DFT results

When Mg$_{2}$Ti$_{2}$Au$_{2}$AgZn (P-4m2, tetragonal) is calculated with PET-MAD-S 1.6 (machine-learned potential), the volume of the unit cell is 135.2 Å³ and the number of formula units Z is 1.
We ran DFT-PBEsol on Ag₂Nb₂SeS₅ (Cm, #8) and found that its volume of the unit cell is 363.3 Å³ and its number of atoms in the cell is 20.
When Li$_{2}$BaSrH$_{6}$ (P4/mmm, tetragonal) is calculated with PET-MAD-S 1.6 (machine-learned potential), the volume of the unit cell is 118.6 Å³, the number of formula units Z is 1 and the volume per atom is 11.86 Å³.
We ran r2SCAN+rVV10 on LiAgAl$_{2}$Te$_{4}$ (I-4, tetragonal) and found that its volume of the unit cell (Z = 2) is 477.9 Å³.
When La$_{2}$Ir$_{3}$Al (R-3m, rhombohedral) is calculated with DFT-PBE, the volume of the unit cell (hexagonal axes, Z = 3) is 349.6 Å³.
When C$_{6}$H$_{18}$Cr$_{2}$N$_{12}$ (R-3, rhombohedral) is calculated with r2SCAN+rVV10, the volume of the unit cell (hexagonal axes) is 1140 Å³, the number of formula units Z is 3 and the volume per atom is 10.00 Å³.
When ZnAlAsSe (R3m, rhombohedral) is calculated with PET-OMat-S (machine-learned potential), the volume of the unit cell (hexagonal axes) is 282.9 Å³, the number of atoms in the cell is 12 and the volume per atom is 23.57 Å³.
We ran PET-OMAD-S (machine-learned potential) on MgCdZn$_{2}$O$_{4}$ (Amm2, orthorhombic) and found that its volume of the unit cell is 214.7 Å³ and its number of formula units Z is 2.
When AuAsSe (Pca2$_{1}$, orthorhombic) is calculated with r2SCAN+D4, the volume of the unit cell (12 atoms) is 283.2 Å³ and the volume per atom is 23.60 Å³.
When SrTaO$_{3}$ (P4/mbm, tetragonal) is calculated with DFT-r2SCAN, the volume of the unit cell (10 atoms) is 130.6 Å³ and the volume per atom is 13.06 Å³.
When NaPb3 (Pm-3m) is calculated with DFT-r2SCAN, the volume of the unit cell is 117.2 Å³ and the number of atoms in the cell is 4.
We ran MACE-MPA-0 (machine-learned potential) on BaCoO$_{2}$ (P3$_{1}$21, trigonal) and found that its volume of the unit cell is 209.1 Å³ and its number of formula units Z is 3.